Computed values

[r²SCAN+U] HfTiF6 [R-3m]: absolute local spin moment on Ti including SOC = 1.41 μ_B
[r²SCAN+rVV10] LiTl2GdCl6 (lithium thallium gadolinium chloride) [P-1, No. 2]: absolute local spin moment on Gd including SOC = 6.91 μ_B, net spin magnetisation including spin-orbit coupling = 6.97 μB per formula unit